First-principles data

Task: estimate the r2SCAN+U result for rubidium iron chromium oxide (RbFeCr₂O₈) (Pnma).
Answer: heat of formation -1.80 eV/atom

Q: What does r²SCAN give for the Ba-Pt-In-Sn compound Ba₂Pt₄InSn (P3̄m1)?
A: The heat of formation is -0.79 eV/atom.

Task: estimate the HSE06+D3(BJ) result for ordered VSeBr₀.₂₅Cl₀.₇₅ (Cm).
Answer: heat of formation -1.31 eV/atom

Q: What does SevenNet-0 (machine-learned potential) give for ordered HfSi₀.₅Ge₀.₅O₄ (Pmma)?
A: The heat of formation is -2.75 eV/atom.

Task: estimate the r2SCAN+rVV10 result for calcium magnesium selenide (CaMgSe₂) (R3̄m).
Answer: heat of formation -1.89 eV/atom

Q: What does r2SCAN+rVV10 give for cesium yttrium neptunium sulfide (Cs₂YNpS₄) (P2/m)?
A: The heat of formation is -2.05 eV/atom.

Task: estimate the BEEF-vdW result for the Rh-Ir-Al compound Rh₃IrAl₄ (P4/mmm).
Answer: heat of formation -1.05 eV/atom

Q: What does r2SCAN+rVV10 give for C₁₁H₁₈INO₆ (P2₁)?
A: The heat of formation is -0.40 eV/atom.

Q: What does r²SCAN give for BaCuZn2 (Cmcm)?
A: The heat of formation is -0.19 eV/atom.

Q: What does r2SCAN+rVV10 give for Bi1 Na1 Po2 (R3̄m)?
A: The heat of formation is -0.47 eV/atom.

Q: What does PET-OMat-S (machine-learned potential) give for ordered Cs₀.₇₅Rb₀.₂₅Se₃ (P1)?
A: The heat of formation is -0.55 eV/atom.

Task: estimate the r²SCAN result for the Ta-Cu-Ni-Pd compound TaCuNiPd (Pmm2) (periodic 2/2 multilayer).
Answer: heat of formation -0.20 eV/atom

Task: estimate the r²SCAN result for aluminum silicide (Al₄Si₃) (P4̄m2).
Answer: heat of formation 0.03 eV/atom

Q: What does r²SCAN give for Ti2V2Cu3 (P3m1)?
A: The heat of formation is 0.02 eV/atom.

Task: estimate the HSE result for B1 P2 Ru3 Ti3 (P6̄2m) (remark: doubtful: it includes the strain energy of another functional's geometry).
Answer: heat of formation -1.10 eV/atom

Task: estimate the r²SCAN result for the Nb-Ir-Cu compound Nb₂Ir₉Cu (P4/mmm).
Answer: heat of formation -0.40 eV/atom